Simulation summary

* BaBeSiO₄ (Cm): DFT (LDA) cell volume 184.0 Å³, number of formula units Z 2, volume per atom 13.14 Å³
* BaScSe₂ (R-3m): hybrid DFT (HSE06) unit cell volume (hexagonal axes) 318.0 Å³, number of formula units Z 3, volume per atom 26.50 Å³
* Mg₉Zn₂As₄Te₅ (I-4m2): r2SCAN+rVV10 unit cell volume (40 atoms) 1106 Å³
* Sb2Te3 (I41md): DFT-PBEsol cell volume V 672.7 Å³, number of formula units Z 4
* 2H-VSe2 (P63/mmc): r2SCAN+rVV10 conventional cell volume 124.1 Å³, number of formula units Z 2
* ZrNbNi3Si (R3m): DFT (r2SCAN) cell volume V (hexagonal axes, Z = 3) 242.5 Å³
* rhombohedral PbZrO₃ (R3c): WC conventional cell volume (hexagonal axes, 30 atoms) 426.2 Å³
* NbSiC₂ (R3m): PET-OMat-S (machine-learned potential) unit cell volume (hexagonal axes) 149.7 Å³, number of formula units Z 3
* WP (P-6m2): MACE-MPA-0 (machine-learned potential) volume of the unit cell 28.77 Å³, number of formula units Z 1
* TiMnB4 (P6/mmm): DFT (r2SCAN) unit cell volume 48.90 Å³, number of atoms in the cell 6
* FrRbS (P-62m): rev-vdW-DF2 volume of the unit cell 338.4 Å³, number of atoms in the cell 9
* Ta₂NbRh (P4/mmm): r2SCAN+SOC unit cell volume (4 atoms) 66.93 Å³
* PON (P-1): r2SCAN+rVV10 unit-cell volume (Z = 6) 265.3 Å³
* ScTcAl (Imma): DFT (r2SCAN) unit-cell volume (12 atoms) 204.1 Å³
* Zr2FePd3 (R-3m): optB88-vdW unit cell volume (hexagonal axes, 18 atoms) 304.2 Å³, volume per atom 16.90 Å³
* Cr₆CoNi (P-6m2): MEAM (force field) unit cell volume 94.31 Å³, number of atoms in the cell 8